[DFT (r2SCAN)] Fe2C2N3H3F5 (C2/c, #15): constant-volume heat capacity (Cv, 50 K) = 46 J/(mol K), constant-volume heat capacity (Cv, 100 K) = 111 J/(mol K), constant-volume heat capacity (Cv, 200 K) = 182 J/(mol K), constant-volume heat capacity (Cv, 298 K) = 222 J/(mol K), constant-volume heat capacity (Cv, 600 K) = 291 J/(mol K), constant-volume heat capacity (Cv, 1000 K) = 328 J/(mol K)
[r2SCAN+rVV10] InCu2BiSe4 (I-42m, #121): constant-volume heat capacity (Cv, 50 K) = 90.4 J/(mol K), constant-volume heat capacity (Cv, 100 K) = 150.4 J/(mol K), constant-volume heat capacity (Cv, 200 K) = 184.8 J/(mol K), constant-volume heat capacity (Cv, 298 K) = 192.8 J/(mol K), constant-volume heat capacity (Cv, 600 K) = 197.6 J/(mol K), constant-volume heat capacity (Cv, 1000 K) = 199.2 J/(mol K)